r2SCAN with HSE06 band edges gives As on Si's site in MgHgSi2P4 (space group I-4) (site 2d at 0 0.5 0.75) a zero phonon line (hole capture at charge 0) of 1.60 eV, a relaxation energy (hole capture at charge 0) of 0.21 eV, a mean phonon energy (hole capture at charge 0) of 38 meV, a lower bound on the Huang Rhys factor (hole capture at charge 0) of 5.6, a classical barrier to nonradiative capture (hole capture at charge 0) of 2.28 eV and an emission peak if radiative (hole capture at charge 0) of 1.39 eV.
DFT (r2SCAN) gives apatite-type La3Ba2Si3O12F a shear modulus of 49 GPa and a Young's modulus of 128 GPa.
vdW-DF3-opt1 predicts that boron substituting for nitrogen (BN) in δ′-NbN (space group P63/mmc, no. 194) (1-in-18 replacement) has a substitution energy of 2.10 eV.
HSE06+SOC gives a Hg0.3125Cd0.6875S0.125Te0.875/indium antimonide heterostructure, coherently strained to (110)-oriented InSb (remark: this method failed a lab check: barrier for electrons) an electron barrier from the first layer into the second of 0.083 eV.
DFT (r2SCAN) predicts that orthorhombic ZnCaSrAsP (space group Cmc21, no. 36) has a rms displacement along one axis at 298 K (Sr) of 0.107 Å, a rms displacement along one axis at 298 K (Ca) of 0.094 Å, a rms displacement along one axis at 298 K (Zn) of 0.105 Å, a rms displacement along one axis at 298 K (As) of 0.094 Å and a rms displacement along one axis at 298 K (P) of 0.086 Å.
DFT (r2SCAN) gives tetragonal Pt4Pd3Fe (space group I4/mmm, no. 139) a bulk modulus of 225 GPa.
r2SCAN+U predicts that monoclinic V4HgO10 (space group C2/m, no. 12) has a net spin moment (with spin-orbit coupling) of 1.00 μB per formula unit.
As measured, In2O3 (Ia-3) has a band gap of 2.7 eV. As measured, In2O3 (cubic, Ia-3) has a band gap of 2.8 eV (direct). hybrid DFT (HSE06) predicts that In2O3 (space group Pbca) has a calculated least direct gap of 2.61 eV and a calculated band gap with spin-orbit coupling of 2.61 eV.
HSE06+D3 predicts that alacránite (As8S9) (space group P2/c, no. 13) has a net moment of 0.00 μB per atom.
HSE06+SOC gives electrons in Sb2AsSe2 (space group C2/m) a highest power factor over relaxation time (300 K) of 6.0 ×10¹⁰ W/(m K² s), a highest power factor over relaxation time (600 K) of 20 ×10¹⁰ W/(m K² s) and a highest power factor over relaxation time (900 K) of 38 ×10¹⁰ W/(m K² s).
DFT (r2SCAN) predicts that monoclinic HfEuSi2O7 (space group C2, no. 5) has a bulk modulus of 145 GPa.
DFT (r2SCAN) gives tetragonal GaNi6Te2 (space group I4mm, no. 107) a unscreened plasma energy of free electrons of 2.78 eV, a least unscreened plasma energy over polarisations of 1.68 eV, a lowest plasmon of 17.89 eV, a plasmonic quality −ε1/ε2 at 633 nm of 0.52, a sunlight absorbed by an opaque piece of 38 % and a daylight through a 10 nm film of 30 %.